Computed values

AlLa6Zn5 (No. 65) / DFT (r2SCAN) / reflectance at 450 nm 63 % / reflectance at 550 nm 62 % / reflectance at 633 nm 59 % / reflectance at 650 nm 59 %
rock-salt BaTe (Fm-3m) / DFT (r2SCAN) / magnetization M 0.00 μB/atom
GaAl3As4 (P-43m) / DFT (r2SCAN) / bulk modulus B 75 GPa
Xe (No. 225) / r2SCAN+D3(BJ) / bulk modulus B 3 GPa; vs experiment: Xe (fcc, Fm-3m): bulk modulus 3.6 GPa (low temperature)
AuCoLa6Ru2 (No. 146) / DFT (r2SCAN) / Fermi-level density of states g(EF) in the presence of SOC 0.55 per eV per atom
Ca8O40Ti15Zr (No. 8) / r2SCANh / atomic volume 12.8 Å^3/atom
C10H24N2O2 (P21) / hybrid DFT (HSE06) / calculated bandgap 6.25 eV
NaLi3FeH6 (R-3m) / DFT (r2SCAN) / energy above the convex hull 0.0 meV per atom / cohesive energy of the solid 2.59 eV/atom / crystal density 1.71 g/cm3
BaAl2O4(0001) deposited on MoSe2(0001) / r2SCAN+rVV10 with HSE06 band edges / valence band offset of the film with respect to the substrate -1.22 eV / conduction band offset of the film with respect to the substrate 3.02 eV
AlLi13Si2Te4 (No. 115) / hybrid DFT (HSE06) / calculated smallest direct gap 0.97 eV / calculated band gap with SOC 0.86 eV
CdP4 (No. 14), Se dopant on a P site, site 4e at 0.26 0.21 0.75, in the growth that favours it most / r2SCAN with HSE06 band edges (remark: further charges may be stable) / defect formation energy of the +1 charge state for EF at the valence band edge 0.91 eV / defect formation energy of the -1 charge state for EF at the valence band edge 2.32 eV
Cu2S3SiTeZn(110) surface (No. 8), terminated by a half layer of Zn, with S beneath, from the bulk band edges / hybrid DFT (HSE06) / VBM depth below vacuum 5.95 eV
Bi4O9Zn (No. 13) / DFT (r2SCAN) / ΔE(VB1–VB2) 0.00 eV
CeFeGe3 (I4mm), +2% uniaxial strain along [001] / DFT (LDA) (remark: doubtful: the average over energy may be far from the value at the Fermi level itself, and can even change the other way) / DOS near EF (about ±0.2 eV) 1.254 states/eV per atom
C7H5BiMoO2 (C2/c) / r2SCAN+rVV10 / 4d orbital population per Mo atom (occupied states) 5.1 / occupied Mo 4d band center relative to the valence band maximum -2.25 eV / 1s orbital population per H atom (occupied states) 0.7 / occupied H 1s band center relative to the valence band maximum -7.24 eV / 2p orbital population per C atom (occupied states) 2.7 / occupied C 2p band center relative to the valence band maximum -5.70 eV
RhTaO4 (Cmmm) / DFT (r2SCAN) / elastic stiffness constant C11 531 GPa / elastic stiffness constant C12 32.2 GPa / elastic stiffness constant C13 197 GPa / elastic stiffness constant C22 477 GPa / elastic stiffness constant C23 158 GPa / elastic stiffness constant C33 543 GPa
As2GeTe4 (No. 166), +1% biaxial strain in the (0001) plane / hybrid DFT (HSE06) / calculated smallest direct gap 0.473 eV
Ba2MnCrO6 (C2/m) / hybrid DFT (HSE06) / maximum magnitude of the atomic-sphere moment μ(Mn) 2.56 μB / maximum magnitude of the atomic-sphere moment μ(Cr) 1.58 μB
Co5Rh4Ru (No. 123) / LDA (VWN) / magnetization M 1.26 μB/atom
GaSiZr (No. 63) / DFT (r2SCAN) / ε″ (interband, 0.5 eV) 45 / ε″ (interband, 0.75 eV) 25 / ε″ (interband, 1 eV) 22 / ε″ (interband, 1.25 eV) 17 / ε″ (interband, 1.5 eV) 17 / ε″ (interband, 2 eV) 18
Ra2YNbO6 (Fm-3m) / r2SCAN shifted to the HSE06 gap / RI (long-wavelength limit) 2.07 / high-frequency dielectric constant 4.28 / index of refraction at 589 nm 2.12 / Abbe no. 32 / direct optical absorption onset E_onset at 1 μm⁻¹ 4.75 eV / calculated optical absorption onset relative to Eg 0.27 eV
AuGaHf (No. 216) / r2SCAN + SOC / spin-orbit split-off energy 0.55 eV / VB spin splitting 46 meV / spin splitting ΔCB 0.00 meV / spin-splitting coefficient αCB 0.11 eV Å
LiGaSn2Se6 (Cc) / HSEsol, of the electrons alone, at long wavelengths / double refraction 0.104 / optical refractive index 2.376
Fe2C2N3H3F5 (No. 15) / DFT (r2SCAN) / elastic stiffness constant C44 33.6 GPa / elastic stiffness constant C55 26.3 GPa / elastic stiffness constant C66 34.6 GPa / elastic stiffness constant C15 6.8 GPa / elastic stiffness constant C25 -0.1 GPa / elastic stiffness constant C35 -0.9 GPa
LiCoO2 (P63/mmc) / HSE06+BSE / optical gap (lowest bright exciton) 3.696 eV
stannite BeCu2S4Sn, vacancy on the Sn sublattice / r2SCAN with HSE06 band edges (remark: further charges may be stable) / no. of unpaired e⁻ (charge +1) 1
Hg2I2PbS2 (No. 127) / r2SCAN+rVV10 / calculated smallest direct gap 1.89 eV / calculated band gap with SOC 1.44 eV
As4HfNi4Ti2 (No. 6) / DFT (r2SCAN) / 4s orbital population per As atom (occupied states) 1.6 / mean energy of the filled arsenic 4s states measured from the Fermi level -12.32 eV / 4p orbital population per As atom (occupied states) 3.8 / mean energy of the filled arsenic 4p states measured from the Fermi level -4.53 eV
MoSbZn (No. 107) / DFT-PBEsol / resistivity ρ at 300 K 58.6 uOhm cm
Ba3Hf2O7 (No. 139), vacancy on the Hf sublattice, in the growth that favours it most / r2SCAN with HSE06 band edges / defect formation energy of the 0 charge state for EF at the valence band edge 6.05 eV / defect formation energy of the -3 charge state for EF at the valence band edge 10.01 eV / defect formation energy of the -4 charge state for EF at the valence band edge 12.02 eV
MnRh2O4 (Fd-3m) / hybrid DFT (HSE06) / maximum magnitude of the atomic-sphere moment μ(Mn) 4.08 μB
Gd2CCl (R-3m), (10-14) surface, ending in Gd over CCl / DFT (r2SCAN) / surface relaxation Δz of the outer Gd atoms (relative to the slab center, outward positive) -0.03 angstrom